DFT results

compound  symmetry  system  method  remark  result
monoclinic Ta₂NiSi₂  C2/m  -  DFT (r2SCAN)  -  DOS(EF) 0.14 per eV per atom
largely disordered PbRu on a-HfO₂, with 7 interfacial O atoms per nm²  -  -  r2SCAN with HSE06 band edges  a learned potential made the glass; doubtful  hole Schottky barrier 3.019 eV
CuGaS₂(110) (I4̄2d)/Si₃Ge(112) (P4̄m2) [diamond structure (110)] interface  -  -  r2SCAN+rVV10  -  work of separation W_sep 2.02 J/m^2; shortest interatomic distance across the interface 2.23 Å
Nb2CrB2  P4/mbm  -  DFT (r2SCAN)  -  Drude plasma energy ħΩ_p 2.84 eV; rms electron group velocity at EF 3.57 ×10⁵ m/s; ρ0λ product 23.9 ×10⁻¹⁶ Ω m²; min. plasma freq. 2.71 eV; largest intraband plasma frequency 3.09 eV; ρ × λ (best axis) 19.5 ×10⁻¹⁶ Ω m²
monoclinic MgMo₂O₇  P2₁/c  -  DFT (r2SCAN)  -  B/G 1.83; longitudinal speed of sound 4.03 km s⁻¹; transverse acoustic velocity 2.27 km s⁻¹; average speed of sound 2.52 km s⁻¹; Debye temperature θD 299 K; κ_min 0.76 W/(m K)
triclinic Ni₂AlSiGe₂  P1  -  DFT (LDA)  -  electronic density of states near the Fermi level (within about 0.4 eV) 0.254 states/eV per atom
tetragonal La₂CuIn  P4/mmm  -  DFT (r2SCAN)  -  DOS(EF) 0.80 per eV per atom
MgAl2Se4  I-42m  -  DFT (r2SCAN)  signs depend on the cell's orientation  second-harmonic generation coefficient d14 -5.78 pm/V
L12 Fe₃Ga  -  -  DFT (r2SCAN)  -  average Bader charge of Fe 0.03 e; average Bader charge of Ga -0.10 e
orthorhombic Sr₂PdSn₆  Amm2  -  DFT (r2SCAN)  -  volume-specific absorption cross-section σ_abs/V of a small sphere in H₂O (400–700 nm) 22 μm²/μm³; volume-specific absorption cross-section σ_abs/V of a small sphere in H₂O (700–1350 nm) 4.5 μm²/μm³
orthorhombic TaVRh  Amm2  -  DFT (r2SCAN)  -  unscreened Drude plasma energy 2.29 eV; lowest unscreened intraband plasma energy over electric-field directions 2.16 eV; energy of the lowest-lying plasmon 18.09 eV; fraction of incident sunlight absorbed by an opaque specimen 37 %; daylight transmittance of a 10 nm film 14 %; bandwidth of hyperbolic dispersion 0.00 eV
orthorhombic Ca₃MgF₈  Immm  in the unit cell of MgCd₃F₈  DFT (PBEsol)  -  lowest q = 0 optical phonon frequency ν_opt (minus sign if imaginary) 33.21 cm⁻¹; ⟨ε∞⟩ 2.137; long-wavelength index of refraction (isotropic average) 1.462